First-principles data

## orthorhombic MnPdGe [Pnma]
r²SCAN results
enthalpy of formation: -0.38 eV/atom